[r²SCAN] hexagonal AuZr₄N₃ (P6₃/mmc): nearest-neighbour Zr–N distance = 2.27 Å, nearest-neighbour Au–Zr distance = 2.95 Å
[r²SCAN] orthorhombic Au₂ZnAl₆ (Immm): nearest-neighbour Zn–Al distance = 2.57 Å, nearest-neighbour Au–Al distance = 2.59 Å
[r2SCAN+U] RbCa2PuCl8 (P2/m): nearest-neighbour Ca–Cl distance = 2.71 Å, nearest-neighbour Pu–Cl distance = 2.71 Å, nearest-neighbour Rb–Cl distance = 3.11 Å
[r²SCAN] Nb2Rh3In2 (R-3m): nearest-neighbour Nb–Rh distance = 2.60 Å, nearest-neighbour Rh–In distance = 2.85 Å
[r2SCAN+rVV10] tetragonal InAlTe₂ (I-42d): nearest-neighbour Al–Te distance = 2.62 Å, nearest-neighbour In–Te distance = 3.35 Å
[r²SCAN] orthorhombic Sr₂Au₃Ge₅ (Ibam): nearest-neighbour Au–Ge distance = 2.54 Å, nearest-neighbour spacing d(Ge–Ge) = 2.63 Å, nearest-neighbour Sr–Ge distance = 3.37 Å
[r²SCAN] Zr2FeCu (P4/mmm): nearest-neighbour Zr–Cu distance = 2.80 Å, nearest-neighbour Zr–Fe distance = 2.80 Å
[r2SCAN+rVV10] rhombohedral GeAs₂Se₄ (R-3m): nearest-neighbour As–Se distance = 2.62 Å, nearest-neighbour Ge–Se distance = 2.75 Å
[r²SCAN] tetragonal Ga₂Al₂Sn (P4/mbm): nearest-neighbour Ga–Al distance = 2.77 Å, nearest-neighbour spacing d(Sn–Sn) = 2.95 Å
[r²SCAN] trigonal Ta₃Cr₈Al (P3m1): nearest-neighbour spacing d(Cr–Cr) = 2.36 Å, nearest-neighbour Ta–Cr distance = 2.80 Å, nearest-neighbour Cr–Al distance = 2.83 Å
[r²SCAN] cubic Ba₂PdCmO₆ (Fm-3m): nearest-neighbour Pd–O distance = 2.01 Å, closest curium–oxygen separation = 2.18 Å, nearest-neighbour Ba–O distance = 2.96 Å
[r²SCAN] tetragonal Sc₅In₄Ga (P4/mmm): nearest-neighbour Sc–Ga distance = 2.93 Å, nearest-neighbour Sc–In distance = 3.13 Å
[r²SCAN] monoclinic Sr₂Cu (C2/m): nearest-neighbour spacing d(Cu–Cu) = 2.47 Å, nearest-neighbour Sr–Cu distance = 3.13 Å
[r²SCAN] orthorhombic BaPt₂Al₃ (Cmcm): nearest-neighbour Pt–Al distance = 2.54 Å, nearest-neighbour Ba–Al distance = 3.42 Å
[r²SCAN] Cd2URuO8 (Cmmm): nearest-neighbour Ru–O distance = 1.77 Å, nearest-neighbour U–O distance = 1.96 Å, nearest-neighbour Cd–O distance = 2.23 Å
[r2SCAN+rVV10] monoclinic Sr₃AsI₃ (P2₁/m): nearest-neighbour Sr–As distance = 3.05 Å, nearest-neighbour Sr–I distance = 3.26 Å